DFT results

LDA gives Mn1 O3 Sr2 (Immm, #71) a M_tot of 3.41 μB per formula unit.

r2SCAN+rVV10 predicts that Li2Mg3Cl8 (C2/m) has a magnetic moment of 0.00 μB/formula unit.

r2SCAN+rVV10 predicts that Ag1 Gd2 Rb1 S4 (Cmcm, #63) has a total spin moment of 0.00 μB per formula unit.

r²SCAN gives As4 Ba3 Mo2 (F-43m, #216) a M_tot of 0.00 μB per formula unit.